DFT results

Crystal, Space group, Method, Remark, Result
LiN2NaO6, #148, GGA-PBE, -, unit cell volume (hexagonal axes) 346.4 Å³; number of formula units Z 3; volume per atom 11.55 Å³
rutile niobium dioxide, -, rev-vdW-DF2, -, unit cell volume (6 atoms) 71.98 Å³; volume per atom 12.00 Å³
S3Zr2, #12, r²SCAN, -, conventional cell volume (Z = 4) 410.4 Å³
fcc titanium, -, GGA-PBEsol, -, unit-cell volume 66.65 Å³; number of atoms in the cell 4
As2CoMnSr, #22, HSE, doubtful, unit cell volume 435.8 Å³; number of formula units Z 4; volume per atom 21.79 Å³
BGa4In3Sb8, #156, r²SCAN, -, unit cell volume 477.9 Å³; number of formula units Z 1
Ac4Ge2HgLi, #166, PET-MAD-S 1.6 (machine-learned potential), -, "unit cell volume (hexagonal axes, 24 atoms) 728.5 Å³"
In3SSe4, #8, r²SCAN+rVV10, -, cell volume (Z = 2) 413.6 Å³
Al2O7Sn2, #12, GGA-PBEsol, doubtful: it relaxed to a cell whose proportions differ from the given one's by over 8%, unit cell volume 278.0 Å³; number of atoms in the cell 22
Li6P2SeTe7, #6, PET-OMat-S (machine-learned potential), -, volume of the unit cell 471.1 Å³; number of atoms in the cell 16
Hf2PdAu3, P4mm, r²SCAN, -, cell volume V 107.5 Å³; number of atoms in the cell 6; volume per atom 17.92 Å³
Au6PdSn, #139, GGA-PBEsol, -, volume of the conventional unit cell 275.1 Å³; number of formula units Z 2
Cd2Te3Zn, #156, PET-MAD-S 1.6+D3(BJ) (machine-learned potential), -, unit cell volume 193.5 Å³; number of atoms in the cell 6; volume per atom 32.26 Å³
Ga4BSbAs4, Imm2, GGA-PBEsol, -, cell volume 435.2 Å³; number of formula units Z 2
YMn6Sn4Ge2, P6/mmm, r²SCAN, -, unit-cell volume 232.7 Å³; number of atoms in the cell 13
Ag2HgSiTe2Se2, C2, r²SCANh, -, conventional cell volume (16 atoms) 458.2 Å³
dhcp Pd, P63/mmc, MACE-MPA-0 (machine-learned potential), -, cell volume 62.27 Å³; number of atoms in the cell 4
CsF6Mo, #2, r²SCAN+U, -, unit-cell volume (Z = 1) 143.1 Å³
RbCdF3, Pm-3m, GGA-PBE, -, volume of the conventional unit cell (5 atoms) 91.29 Å³
CrRh4, #87, GGA-PBEsol, -, cell volume (Z = 2) 131.7 Å³
sodalite-type magnesia, -, PET-MAD-S 1.6+D3(BJ) (machine-learned potential), -, unit cell volume 171.7 Å³; number of formula units Z 6
scandium monochloride, #166, r²SCAN, -, "unit cell volume (hexagonal axes, Z = 6) 286.1 Å³"
Hf2TiNi2, P4/mbm, r²SCAN, -, cell volume 163.1 Å³; number of formula units Z 2
HgMg2O3, Cm, GGA-PBE, -, conventional cell volume 334.1 Å³; number of atoms in the cell 24